1. BaGeB₂S₆ (P1): r2SCAN (remark: signs depend on the cell's orientation) r62 Pockels coefficient -0.65 pm/V, r63 Pockels coefficient 0.48 pm/V, r42 Pockels coefficient 0.48 pm/V, r41 Pockels coefficient 0.46 pm/V, r52 Pockels coefficient 0.44 pm/V, r23 Pockels coefficient 0.09 pm/V
2. ScCdTlF₆ (Imma): r2SCAN minimum Sc–F interatomic distance 2.00 Å, minimum Cd–F interatomic distance 2.20 Å, minimum Tl–F interatomic distance 2.49 Å
3. RuTiSr₂O₆ (I4/m): PBEsol lowest zone-center optical phonon frequency (negative if imaginary) 21.17 1/cm
4. ordered Ba₀.₅Sr₀.₅S (R3̄m): r²SCAN+rVV10 m_e* 0.44 mₑ
5. low quartz (silicon(IV) oxide), external pressure of 12 GPa: HSE06+BSE ground-state direct-exciton binding energy 0.912 eV, spectral position of the lowest-energy bright exciton 7.738 eV, 589 nm refractive index with excitonic contributions included 1.675; vs measured: SiO2 (quartz, P3121) at ambient pressure: refractive index = 1.54 (natural); SiO2 (α-quartz, P3121) at ambient pressure: exciton binding energy = 0.6 eV (single crystal, approximate, absorption edge minus first exciton peak)
6. PtSn(101̄0) [P6₃/mmc]/AlInP₂(112) [P4̄m2] [zincblende (110)]: r²SCAN+rVV10 (remark: this method failed a lab check: work of separation) interface separation energy 1.69 J/m^2
7. ScAl₃(111) [Pm3̄m]/BaF₂(111) [Fm3̄m]: r²SCAN+rVV10 minimum distance across the interface d_min 1.94 Å, potential step due to the interface dipole 2.03 eV
8. PtPd₉La₃B₂ (P3̄m1): r2SCAN reflectivity at 450 nm 44 %, reflectivity at 550 nm 49 %, reflectivity at 633 nm 53 %, reflectivity at 650 nm 53 %